Calculated properties

[r2SCAN+rVV10 shifted to the HSE06 gap] Cs3NbTe2S2 in Fmm2, no. 42: theoretical excess of the optical onset over the energy gap = 0.02 eV, optical absorption edge at 10 μm⁻¹ (direct transitions only) = 2.81 eV, absorption coefficient at 589 nm from direct transitions = 0.00 per μm, ideal solar cell efficiency for a 0.5 μm thick absorber with direct absorption only = 13.2 %
[r2SCAN shifted to the HSE06 gap + spin-orbit coupling] Rb2AuNpO6 in I4/mmm, no. 139: theoretical excess of the optical onset over the energy gap = 0.00 eV, optical absorption edge at 10 μm⁻¹ (direct transitions only) = 3.03 eV, absorption coefficient at 589 nm from direct transitions = 3.6 per μm, ideal solar cell efficiency for a 0.5 μm thick absorber with direct absorption only = 20.5 %
[r2SCAN+rVV10 shifted to the HSE06 gap] Ba6AsN2Br3 in C2/m, no. 12: theoretical excess of the optical onset over the energy gap = 0.13 eV, optical absorption edge at 10 μm⁻¹ (direct transitions only) = 2.79 eV, absorption coefficient at 589 nm from direct transitions = 0.75 per μm, ideal solar cell efficiency for a 0.5 μm thick absorber with direct absorption only = 18.7 %
[r2SCAN shifted to the HSE06 gap + spin-orbit coupling] Cs2LaBiS4 in P2/m, no. 10: theoretical excess of the optical onset over the energy gap = 0.33 eV, optical absorption edge at 10 μm⁻¹ (direct transitions only) = 2.82 eV, absorption coefficient at 589 nm from direct transitions = 0.00 per μm, ideal solar cell efficiency for a 0.5 μm thick absorber with direct absorption only = 11.3 %